{"compound": "CoSi4", "space_group": "I4/mmm, no. 139", "method": "r²SCAN", "net moment [μB/formula unit]": 0.00}